Calculated properties

Crystal  Theory  Remark  Energy of formation per atom [eV/atom]
a-Si0.49La0.46Y0.05O1.122N0.415  r2SCAN  a learned potential made the glass  -2.816
amorphous 57SrO-43SiO2 (mol%)  r2SCAN  a learned potential made the glass  -3.172